Computed values

At the r2SCAN+rVV10 level, Bi2SnSe4 (R-3m, rhombohedral) shows an E_b (hydrogenic donor) of 0.5 meV, an a_B* of a hydrogen-like donor of 178.2 angstrom and an effective static dielectric constant seen by a point charge of 82.0.